Calculated properties

Rb2NaInI4 in P2/m was studied in HSE06, where its mean distance from I to its 6 nearest neighbours equals 3.568 Å.